DFT results

With r2SCAN+rVV10, we obtain for La4Te3S in R-3m an interband ε2 (3 eV) of 2.5 and an interband ε2 (5 eV) of 8.7.
With r²SCAN, we obtain for Zn2Ga3 in P-3m1 an interband ε2 (0.5 eV) of 121, an interband ε2 (0.75 eV) of 72, an interband ε2 (1 eV) of 54, an interband ε2 (1.25 eV) of 35, an interband ε2 (1.5 eV) of 23 and an interband ε2 (2 eV) of 19.
Calculations on C16H8Cl3Cu2N4S4Se4 in P-1 with r2SCAN+rVV10 yield an interband ε2 (3 eV) of 1.4 and an interband ε2 (5 eV) of 3.6.
Calculations on MgPd5Al2 in Pbam with r²SCAN yield an interband ε2 (3 eV) of 9.2 and an interband ε2 (5 eV) of 5.1.
With r²SCAN, we obtain for ZrZnGe in I4/mmm an interband ε2 (0.5 eV) of 32, an interband ε2 (0.75 eV) of 24, an interband ε2 (1 eV) of 23, an interband ε2 (1.25 eV) of 23, an interband ε2 (1.5 eV) of 21 and an interband ε2 (2 eV) of 17.
Calculations on Zr3Fe in C2/m with r²SCAN yield an interband ε2 (3 eV) of 17 and an interband ε2 (5 eV) of 9.4.
Calculations on ScAu2Al2 in I4/mmm with r²SCAN yield an interband ε2 (0.5 eV) of 39, an interband ε2 (0.75 eV) of 26, an interband ε2 (1 eV) of 18, an interband ε2 (1.25 eV) of 19, an interband ε2 (1.5 eV) of 22 and an interband ε2 (2 eV) of 17.
With r2SCAN+rVV10, we obtain for Y6NiTe5 in C2/m an interband ε2 (0.5 eV) of 23, an interband ε2 (0.75 eV) of 16, an interband ε2 (1 eV) of 14, an interband ε2 (1.25 eV) of 12, an interband ε2 (1.5 eV) of 8.3 and an interband ε2 (2 eV) of 4.8.
With r²SCAN, we obtain for HfZrCo2 in Fm-3m an interband ε2 (3 eV) of 19 and an interband ε2 (5 eV) of 13.
With r²SCAN, we obtain for PtZn4 in Im-3m an interband ε2 (3 eV) of 12 and an interband ε2 (5 eV) of 6.9.
Calculations on Mg5InSn2 in Immm with r²SCAN yield an interband ε2 (3 eV) of 12 and an interband ε2 (5 eV) of 2.0.
With r²SCAN, we obtain for Ca2PtZn3 in P6_3/mmc an interband ε2 (0.5 eV) of 80, an interband ε2 (0.75 eV) of 64, an interband ε2 (1 eV) of 26, an interband ε2 (1.25 eV) of 17, an interband ε2 (1.5 eV) of 16 and an interband ε2 (2 eV) of 16.
With r2SCAN+rVV10, we obtain for HgSe in P6_3/m an interband ε2 (3 eV) of 4.7 and an interband ε2 (5 eV) of 4.5.
With r²SCAN, we obtain for Ca3HfZr2As6 in C2/m an interband ε2 (0.5 eV) of 1.6, an interband ε2 (0.75 eV) of 0.38, an interband ε2 (1 eV) of 6.5, an interband ε2 (1.25 eV) of 22, an interband ε2 (1.5 eV) of 21 and an interband ε2 (2 eV) of 15.
Calculations on Y8CuTe4Se3 in R-3m with r2SCAN+rVV10 yield an interband ε2 (3 eV) of 5.1 and an interband ε2 (5 eV) of 8.7.
Calculations on CoRhAl2 in P4/mmm with r²SCAN yield an interband ε2 (3 eV) of 12 and an interband ε2 (5 eV) of 6.1.